DFT results

Bi6Zn2Ru8O27 (space group C2)
functional: HSE06 hybrid DFT
calculated least direct gap: 1.10 eV

Sr2PbMnBr8 (space group P2/m)
functional: r²SCAN+U+rVV10
calculated least direct gap: 3.79 eV
calculated band gap with spin-orbit coupling: 3.17 eV

HgB2C8N8 (space group P-3m1)
functional: HSE06 hybrid DFT
calculated least direct gap: 6.42 eV
calculated band gap with spin-orbit coupling: 6.28 eV
calculated least direct gap with spin-orbit coupling: 6.28 eV

CaSnS3 (space group P21/c)
functional: r²SCAN+rVV10
calculated least direct gap: 1.83 eV
calculated band gap with spin-orbit coupling: 1.83 eV
measured: CaSnS3 (orthorhombic, Pnma): band gap 1.72 eV (film)

Al2GeTe (space group P-4m2)
functional: HSEsol
calculated least direct gap: 1.67 eV
calculated band gap with spin-orbit coupling: 0.79 eV
density: 4.03 g/cm³
energy above competing phases: 6 meV/atom

In4AsP3 (space group Amm2)
functional: GW (G0W0@r²SCAN)
calculated least direct gap: 1.12 eV
quasiparticle weight at valence top: 0.76
quasiparticle weight at conduction bottom: 0.78
calculated band gap with spin-orbit coupling: 1.07 eV
calculated least direct gap with spin-orbit coupling: 1.07 eV

Li2AgF6 (space group P42/mnm)
functional: HSE06 hybrid DFT
calculated least direct gap: 2.11 eV

Rb2CuScBr6 (space group Fm-3m)
functional: HSE06 hybrid DFT
calculated least direct gap: 3.58 eV
calculated band gap with spin-orbit coupling: 3.47 eV

Cs9SrW5TcO24 (space group P1)
functional: HSE06 hybrid DFT
calculated least direct gap: 4.09 eV
density: 4.38 g/cm³
energy above competing phases: 13 meV/atom

Rb2K2ZnSb2 (space group R-3m)
functional: HSE06 hybrid DFT
calculated least direct gap: 1.47 eV
calculated band gap with spin-orbit coupling: 1.29 eV
calculated least direct gap with spin-orbit coupling: 1.29 eV

LiTl3Zr2Se6 (space group C2/m)
functional: r²SCAN+rVV10
calculated least direct gap: 1.03 eV
calculated band gap with spin-orbit coupling: 0.59 eV

RbLiUCl6 (space group P-31c)
functional: HSE06 hybrid DFT
calculated least direct gap: 3.31 eV